compound & space group & method & remark & result \\
\hline
monoclinic CsSe$_2$V & C2/c & DFT (PBEsol) & - & unit-cell volume (Z = 4) 507.9 Å³; volume per atom 31.75 Å³ \\
monoclinic C$_3$Cd$_2$ & C2/m & DFT (PBEsol) & - & unit cell volume (Z = 2) 147.1 Å³ \\
eta-Fe$_3$NW$_3$ & - & r2SCAN meta-GGA & - & unit cell volume (112 atoms) 1369 Å³ \\
defect chalcopyrite HgIn$_2$Se$_4$ & - & r2SCANh & - & unit-cell volume 409.8 Å³; number of atoms in the cell 14; volume per atom 29.27 Å³ \\
rhombohedral MnO$_3$Y & R3 & SevenNet-0 (machine-learned potential) & not the ground state & volume of the conventional unit cell (hexagonal axes) 362.9 Å³; number of formula units Z 6 \\
orthorhombic In$_4$LaY & Imm2 & r2SCAN meta-GGA & - & conventional cell volume (Z = 2) 325.6 Å³; volume per atom 27.13 Å³ \\
tetragonal Ir$_2$V$_3$ & P4/mmm & SOGGA11 & - & unit cell volume 141.6 Å³; number of atoms in the cell 10; volume per atom 14.16 Å³ \\
γ-AlH$_3$ & - & PET-OMAD-S (machine-learned potential) & - & volume of the conventional unit cell (24 atoms) 228.8 Å³ \\